First-principles data

[r2SCAN+rVV10] C12H15ClO3 (P21, #4): energy above the convex hull = 169 meV/atom, cohesive energy = 4.71 eV/atom, volumetric mass density = 1.55 g/cm³